1. TiAlN2 (P4/mmm): PBEsol+DMFT Sommerfeld constant 3.096 mJ/(mol K²)
2. Co₂AuSi₄ (R3̄m, No. 166): DFT-r2SCAN ΔE_hull 61 meV atom⁻¹, E_coh 4.79 eV/atom, DOS(E_F) 0.36 per eV per atom, bare Sommerfeld coefficient 5.95 mJ/(mol K²), calculated density 7.35 g/cm3, ΔH_f (incl. SOC) -0.289 eV/atom
3. ScPt4ZnGa2 (P4/mmm): DFT-r2SCAN ΔE_hull 100 meV atom⁻¹, E_coh 5.05 eV/atom, DOS(E_F) 0.26 per eV per atom, bare Sommerfeld coefficient 4.96 mJ/(mol K²), calculated density 14 g/cm3, ΔH_f (incl. SOC) -0.772 eV/atom
4. V₂(SO₄)₃ (C2/c, No. 15): r2SCAN+U vibrational contribution to the entropy at 50 K 17 J/(mol K), vibrational contribution to the entropy at 100 K 66 J/(mol K), vibrational contribution to the entropy at 200 K 172 J/(mol K), vibrational contribution to the entropy at 298 K 267 J/(mol K), vibrational contribution to the entropy at 600 K 488 J/(mol K), vibrational contribution to the entropy at 1000 K 682 J/(mol K)
5. CaRhB₄ (Cmmm, No. 65): DFT-r2SCAN ΔE_hull 101 meV atom⁻¹, E_coh 5.85 eV/atom, DOS(E_F) 0.12 per eV per atom, bare Sommerfeld coefficient 1.74 mJ/(mol K²), calculated density 5.09 g/cm3
6. NiCoP₄O₁₂ (C2/c, No. 15): r2SCAN+U C_v(50 K) 40 J/(mol K), C_v(100 K) 112 J/(mol K), C_v(200 K) 218 J/(mol K), C_v(298 K) 283 J/(mol K), C_v(600 K) 380 J/(mol K), C_v(1000 K) 419 J/(mol K)
7. MgTi2Pt2CuZn2 (P-4m2): DFT-r2SCAN ΔE_hull 71 meV atom⁻¹, E_coh 4.22 eV/atom, DOS(E_F) 0.54 per eV per atom, bare Sommerfeld coefficient 10.24 mJ/(mol K²), calculated density 9.96 g/cm3, ΔH_f (incl. SOC) -0.558 eV/atom
8. Ba₂MnNbO₆ (I4/mmm, No. 139): r2SCAN+U C_v(50 K) 37 J/(mol K), C_v(100 K) 95 J/(mol K), C_v(200 K) 169 J/(mol K), C_v(298 K) 204 J/(mol K), C_v(600 K) 236 J/(mol K), C_v(1000 K) 244 J/(mol K)
9. K2MnU3O11 (R-3c): r2SCAN+U vibrational contribution to the entropy at 50 K 34 J/(mol K), vibrational contribution to the entropy at 100 K 117 J/(mol K), vibrational contribution to the entropy at 200 K 282 J/(mol K), vibrational contribution to the entropy at 298 K 410 J/(mol K), vibrational contribution to the entropy at 600 K 675 J/(mol K), vibrational contribution to the entropy at 1000 K 884 J/(mol K)
10. Ta₄Rh₅Sb₅ (I4̄, No. 82): DFT-r2SCAN C_v(50 K) 95 J/(mol K), C_v(100 K) 225 J/(mol K), C_v(200 K) 309 J/(mol K), C_v(298 K) 330 J/(mol K), C_v(600 K) 344 J/(mol K), C_v(1000 K) 347 J/(mol K)
11. Ta₃NbC₂ (Pm, No. 6): PBEsol+DMFT Sommerfeld constant 3.408 mJ/(mol K²)
12. Ta₂RuPtSn₂ (I4̄2d, No. 122): DFT-r2SCAN vibrational contribution to the entropy at 50 K 18.6 J/(mol K), vibrational contribution to the entropy at 100 K 68.4 J/(mol K), vibrational contribution to the entropy at 200 K 150.6 J/(mol K), vibrational contribution to the entropy at 298 K 205.8 J/(mol K), vibrational contribution to the entropy at 600 K 307.8 J/(mol K), vibrational contribution to the entropy at 1000 K 383.4 J/(mol K)
13. non-crystalline SbTeSe (atomic ratio Sb:Te:Se = 17:47:36): r2SCAN+rVV10 (remark: a learned potential made the glass) vibrational contribution to the entropy at 300 K 5.88 k_B per atom, zero-point energy per atom 18.8 meV atom⁻¹
14. AgBSe2 (I-42d): DFT-r2SCAN C_v(50 K) 31.6 J/(mol K), C_v(100 K) 55.2 J/(mol K), C_v(200 K) 76.8 J/(mol K), C_v(298 K) 86.8 J/(mol K), C_v(600 K) 96.0 J/(mol K), C_v(1000 K) 98.4 J/(mol K)
15. YZr2Ir2In3 (Amm2): DFT-r2SCAN ΔE_hull 39 meV atom⁻¹, E_coh 5.34 eV/atom, DOS(E_F) 0.55 per eV per atom, bare Sommerfeld coefficient 10.32 mJ/(mol K²), calculated density 9.88 g/cm3, ΔH_f (incl. SOC) -0.721 eV/atom
16. Zn₅Al₂S₈ (I4̄m2, No. 119): DFT-r2SCAN vibrational contribution to the entropy at 50 K 38 J/(mol K), vibrational contribution to the entropy at 100 K 123 J/(mol K), vibrational contribution to the entropy at 200 K 285 J/(mol K), vibrational contribution to the entropy at 298 K 408 J/(mol K), vibrational contribution to the entropy at 600 K 652 J/(mol K), vibrational contribution to the entropy at 1000 K 838 J/(mol K)